Computed values

Within r2SCAN shifted to the HSE06 gap, BeCr2Se4 in Fd-3m is found to have a direct absorption at 589 nm of 3.5 per μm and an efficiency of an ideal solar cell 0.5 μm thick by direct absorption of 18.2 %.
Within r2SCAN shifted to the HSE06 gap, Sr2NF in Fd-3m is found to have a direct absorption at 589 nm of 0.00 per μm and an efficiency of an ideal solar cell 0.5 μm thick by direct absorption of 11.1 %.
CaAgP in F-43m was studied in r2SCAN shifted to the HSE06 gap, where its direct absorption at 589 nm equals 5.4 per μm and its efficiency of an ideal solar cell 0.5 μm thick by direct absorption equals 31.9 %.
Within r2SCAN shifted to the HSE06 gap, ordered GaSb0.125As0.875 in F-43m is found to have a direct absorption at 589 nm of 5.2 per μm and an efficiency of an ideal solar cell 0.5 μm thick by direct absorption of 26.8 %.
Cu3MnS4 in P-43m was studied in r2SCAN shifted to the HSE06 gap, where its direct absorption at 589 nm equals 27 per μm and its efficiency of an ideal solar cell 0.5 μm thick by direct absorption equals 22.4 %.
Within r2SCAN+rVV10 shifted to the HSE06 gap, Ba4GeP4 in P-43n is found to have a direct absorption at 589 nm of 12 per μm and an efficiency of an ideal solar cell 0.5 μm thick by direct absorption of 27.9 %.
Within r2SCAN shifted to the HSE06 gap, TmNiSb in F-43m is found to have a direct absorption at 589 nm of 43 per μm and an efficiency of an ideal solar cell 0.5 μm thick by direct absorption of 3.6 %.
K4SrPu3O12 in Im-3m was studied in r2SCAN shifted to the HSE06 gap, where its direct absorption at 589 nm equals 0.00 per μm and its efficiency of an ideal solar cell 0.5 μm thick by direct absorption equals 14.5 %.
Ca2NH in Fd-3m was studied in r2SCAN shifted to the HSE06 gap, where its direct absorption at 589 nm equals 0.00 per μm and its efficiency of an ideal solar cell 0.5 μm thick by direct absorption equals 4.7 %.